First-principles data

Compound  Symmetry  Functional  Result
GaCrO3  R-3  r2SCAN+U  cell volume per atom 9.7 Å³ per atom
SnSe2  I-42d  r2SCAN+rVV10  mean Sn Bader volume 21.1 Å^3; mean Se Bader volume 35.1 Å^3